We ran DD-RSH-CAM on Se vacancy in La2Ag2O2TeSe in P4mm and found that its transition level above valence band (-1/-2) is 2.32 eV and its transition level below conduction band (-1/-2) is 0.05 eV.
When a Mg antisite on the Ba site in 6H-perovskite Ba3MgO9Sb2 (Wyckoff 4f, x = 1/3, y = 2/3, z = 0.09) is calculated with r2SCAN with HSE06 band edges, the transition level above valence band (+1/0) is 0.68 eV, the transition level below conduction band (+1/0) is 4.14 eV, the transition level above valence band (0/-2) is 4.15 eV and the transition level below conduction band (0/-2) is 0.66 eV.
When a C atom occupying a Sb lattice site in AlSb3Sr3 in Cmce (8f site, fractional coordinates 0, 0.21, 0.39) is calculated with hybrid DFT (HSE06), the transition level above valence band (+1/-1) is 0.33 eV and the transition level below conduction band (+1/-1) is 0.69 eV.
When a S monovacancy in Ac3IS8Si2 in C2/c (8f site, fractional coordinates 0.22, 0.43, 0.41) is calculated with r2SCAN+rVV10 with HSE06 band edges (remark: further charges may be stable), the transition level above valence band (+2/0) is 1.55 eV, the transition level below conduction band (+2/0) is 2.45 eV, the transition level above valence band (0/-1) is 3.65 eV, the transition level below conduction band (0/-1) is 0.36 eV, the transition level above valence band (-1/-2) is 3.68 eV and the transition level below conduction band (-1/-2) is 0.33 eV.
When a Bi monovacancy in Bi2O9W2 in Pbcn is calculated with r2SCAN with HSE06 band edges (remark: further charges may be stable), the transition level above valence band (+2/+1) is 0.90 eV, the transition level below conduction band (+2/+1) is 2.67 eV, the transition level above valence band (+1/-3) is 1.29 eV and the transition level below conduction band (+1/-3) is 2.28 eV.
We ran hybrid DFT (HSE06) on a Nb atom occupying a Zr site in O66.67Zr33.33 glass (average over sites) (remark: this method failed its lab check; a learned potential made the glass) and found that its transition level above valence band (+1/0) is 3.74 eV, its transition level below conduction band (+1/0) is 1.47 eV, its transition level above valence band (0/-1) is 4.46 eV and its transition level below conduction band (0/-1) is 0.75 eV.
When a Ho atom occupying a Cd lattice site in AgCdCuS4Si in I-4 is calculated with r2SCAN with HSE06 band edges (remark: 4f levels left out), the transition level above valence band (+1/0) is 2.08 eV and the transition level below conduction band (+1/0) is 0.03 eV.
We ran DFT (r2SCAN) on F at an interstitial site in Al25Hf12.5O62.5 glass (average over sites) (remark: the same calculation in HSE06 failed its lab check; a learned potential made the glass) and found that its transition level above valence band (0/-1) is 0.40 eV.
When a Zn monovacancy in As2O9Zn4 in P21/c (4e (0.29, 0.74, 0.96)) is calculated with r2SCAN with HSE06 band edges, the transition level above valence band (+3/+2) is 0.45 eV, the transition level below conduction band (+3/+2) is 3.36 eV, the transition level above valence band (+2/0) is 0.66 eV, the transition level below conduction band (+2/0) is 3.15 eV, the transition level above valence band (0/-1) is 0.86 eV and the transition level below conduction band (0/-1) is 2.94 eV.
When a vanadium atom occupying an Al lattice site in zinc-blende aluminum nitride is calculated with hybrid DFT (HSE06), the transition level above valence band (+2/+1) is 1.47 eV, the transition level below conduction band (+2/+1) is 3.08 eV, the transition level above valence band (+1/0) is 2.44 eV and the transition level below conduction band (+1/0) is 2.12 eV.
When a N atom occupying an O lattice site neighboring a Ga atom occupying a Mg lattice site in MgO (magnesium oxide) in Fm-3m is calculated with DFT (r2SCAN) (remark: Ga_Mg–N_O(+4) may not be converged), the transition level above valence band (+4/+2) is -1.03 eV.
We ran hybrid DFT (HSE06) on S vacancy in AgInSeS in I212121 (remark: further charges may be stable) and found that its transition level above valence band (+2/0) is 0.44 eV and its transition level below conduction band (+2/0) is 0.79 eV.